Computed values

PBE+U run on MgO (Fm-3m) finished: volume of the conventional unit cell = 78.42 Å³, number of formula units Z = 4
MACE-MPA-0 (machine-learned potential) run on Cu2Pd5NiPt4 (I4/mmm) finished: volume of the unit cell = 349.9 Å³, number of formula units Z = 2, volume per atom = 14.58 Å³
HSEsol run on ZnHgCs2F6 (Fm-3m) finished: unit cell volume (40 atoms) = 656.4 Å³, volume per atom = 16.41 Å³
r²SCAN+rVV10 run on SnAu3KSi2Te6 (R3) finished: cell volume (hexagonal axes, 39 atoms) = 1254 Å³
r²SCAN+rVV10 run on Si2H6ClF (Pc) finished: unit cell volume = 281.2 Å³, number of atoms in the cell = 20
LDA run on MgInB2C2 (Pmm2) finished: volume of the conventional unit cell = 68.87 Å³, number of formula units Z = 1, volume per atom = 11.48 Å³
SevenNet-l3i5+D3(BJ) (machine-learned potential) run on In2Bi2Te3S3 (Pm) finished: unit cell volume = 277.3 Å³, number of atoms in the cell = 10
r2SCAN run on Li2Mg2BN3 (P-4m2) finished: unit cell volume (8 atoms) = 92.80 Å³
r²SCAN+SOC run on rock-salt YS (Fm-3m) finished: unit cell volume (8 atoms) = 168.7 Å³, volume per atom = 21.09 Å³
LDA run on HfLi4S4 (I-42m) finished: unit cell volume (Z = 2) = 367.8 Å³, volume per atom = 20.44 Å³
r²SCAN+U run on CrMnK3O8 (R3m) finished: unit cell volume (hexagonal axes) = 606.8 Å³, number of atoms in the cell = 39
MACE-MPA-0 (machine-learned potential) run on ScSr2SbO6 (I4/m) finished: unit cell volume = 268.5 Å³, number of atoms in the cell = 20, volume per atom = 13.43 Å³
r2SCAN run on Mn4Cr2Li7P6 (P1) finished: cell volume V = 293.7 Å³, number of atoms in the cell = 19, volume per atom = 15.46 Å³
PBE+U run on AlFe3B6O15 (R3) finished: unit cell volume (hexagonal axes) = 839.2 Å³, number of atoms in the cell = 75
r2SCAN run on IrLu5Sb3 (P6_3/mcm) finished: unit cell volume = 434.0 Å³, number of atoms in the cell = 18
rev-vdW-DF2 run on GeSnSe2 (P4mm) finished: unit cell volume = 103.1 Å³, number of formula units Z = 1, volume per atom = 25.79 Å³